{"formula": "La12In3Al", "sg": "P4/mmm", "xc": "r2SCAN", "saturation magnetisation μ_0M_s [T]": 0.061, "P(E_F) [%]": 14}
{"formula": "Fe₉Nb₂Y", "sg": "No. 166", "xc": "r2SCAN", "saturation magnetisation μ_0M_s [T]": 1.26, "P(E_F) [%]": 12}
{"formula": "Fr2LiEuI6", "sg": "Fm-3m", "xc": "r²SCAN+rVV10", "saturation magnetisation μ_0M_s [T]": 0.16, "P(E_F) [%]": 78}
{"formula": "Fe₂MnNi", "sg": "No. 139", "xc": "r2SCAN", "saturation magnetisation μ_0M_s [T]": 0.52, "P(E_F) [%]": -53}